Calculations on MgPdF4 (Cmmm) with MACE-MPA-0 (machine-learned potential) yield a unit cell volume of 156.3 Å³ and a number of formula units Z of 2.